Simulation summary

ZnHg4S5 (F222) | PBE | unit cell volume: 1021 Å³ | number of formula units Z: 4
Cs2Ag2ZrSe4 (C222) | SevenNet-0+D3(BJ) (machine-learned potential) | unit cell volume: 561.2 Å³ | number of formula units Z: 2 | volume per atom: 31.18 Å³